First-principles data

La₂Ag₄Ga₃Al (No. 115) by r2SCAN -> energy above the ground-state hull 60 meV/atom, cohesive energy Ec 3.56 eV atom⁻¹, total density of states (TDOS) at EF 0.60 per eV per atom, bare Sommerfeld coefficient 14.1 mJ/(mol K²), mass density 7.42 g/cm³
YVMnSi₂ (No. 119) by r2SCAN -> energy above the ground-state hull 18 meV/atom, cohesive energy Ec 4.93 eV atom⁻¹, total density of states (TDOS) at EF 0.50 per eV per atom, bare Sommerfeld coefficient 5.85 mJ/(mol K²), mass density 4.95 g/cm³
Y₂MgCo₂ (No. 127) by r2SCAN -> energy above the ground-state hull 75 meV/atom, cohesive energy Ec 3.93 eV atom⁻¹, total density of states (TDOS) at EF 0.65 per eV per atom, bare Sommerfeld coefficient 7.65 mJ/(mol K²), mass density 5.07 g/cm³
Ti₂V₄Ge₃C₃ (No. 15) by r2SCAN -> energy above the ground-state hull 3 meV/atom, cohesive energy Ec 5.87 eV atom⁻¹, total density of states (TDOS) at EF 0.56 per eV per atom, bare Sommerfeld coefficient 16.0 mJ/(mol K²), mass density 6.28 g/cm³
Ca₂Ni₆AlSi (No. 148) by r2SCAN -> energy above the ground-state hull 99 meV/atom, cohesive energy Ec 4.35 eV atom⁻¹, total density of states (TDOS) at EF 0.67 per eV per atom, bare Sommerfeld coefficient 15.7 mJ/(mol K²), mass density 5.16 g/cm³
La₄GeSb (No. 11) by r2SCAN -> energy above the ground-state hull 72 meV/atom, cohesive energy Ec 4.55 eV atom⁻¹, total density of states (TDOS) at EF 0.69 per eV per atom, bare Sommerfeld coefficient 9.72 mJ/(mol K²), mass density 6.27 g/cm³, DFT+SOC formation energy -0.857 eV atom⁻¹
La₅Rh₂Ge₅ (No. 12) by r2SCAN -> energy above the ground-state hull 97 meV/atom, cohesive energy Ec 5.04 eV atom⁻¹, total density of states (TDOS) at EF 0.48 per eV per atom, bare Sommerfeld coefficient 13.7 mJ/(mol K²), mass density 7.02 g/cm³
NbNi₂Rh₆ (No. 12) by r2SCAN -> energy above the ground-state hull 75 meV/atom, cohesive energy Ec 5.56 eV atom⁻¹, total density of states (TDOS) at EF 1.12 per eV per atom, bare Sommerfeld coefficient 23.85 mJ/(mol K²), mass density 11.33 g/cm³